Y3TaC2H4 (P-3m1) by PET-OMAD, quasi-harmonic to first order (on a structure that the potential relaxed and DFT didn't) → orientationally averaged coefficient of linear thermal expansion α at 300 K from a machine-learned interatomic potential 8.0 10⁻⁶/K, average coefficient of linear thermal expansion between 300 and 1000 K from a machine-learned interatomic potential 10.9 10⁻⁶/K, thermodynamic Grüneisen parameter at 300 K computed with a machine-learned interatomic potential 1.43, a-axis CTE at 300 K (MLIP) 9.3 10⁻⁶/K, b-axis CTE at 300 K (ML potential) 9.3 10⁻⁶/K, thermal expansion coefficient along the c axis at 300 K from a machine-learned potential 5.5 10⁻⁶/K
NaPdIn4 (Pmma) by a learned potential, quasi-harmonic to first order, on a structure that the potential relaxed and DFT didn't → orientationally averaged coefficient of linear thermal expansion α at 300 K from a machine-learned interatomic potential 24.0 10⁻⁶/K, thermodynamic Grüneisen parameter at 300 K computed with a machine-learned interatomic potential 2.08, thermal pressure coefficient at 300 K from a machine-learning potential 3.68 MPa/K, a-axis CTE at 300 K (MLIP) 22.0 10⁻⁶/K, b-axis CTE at 300 K (ML potential) 26.3 10⁻⁶/K, thermal expansion coefficient along the c axis at 300 K from a machine-learned potential 23.6 10⁻⁶/K
Hf3AlN (Cmcm) by PET-OMAD, quasi-harmonic to first order, on a structure that the potential relaxed and DFT didn't → orientationally averaged coefficient of linear thermal expansion α at 300 K from a machine-learned interatomic potential 7.5 10⁻⁶/K, average coefficient of linear thermal expansion between 300 and 1000 K from a machine-learned interatomic potential 8.2 10⁻⁶/K, a-axis CTE at 300 K (MLIP) 1.1 10⁻⁶/K, b-axis CTE at 300 K (ML potential) 10.9 10⁻⁶/K